DFT results

The (10-10) face of 2H-BaNiO3 (space group P6_3/mmc, no. 194) (ISPIN = 1) was studied in r2SCAN, where its surface energy equals 0.69 J m⁻².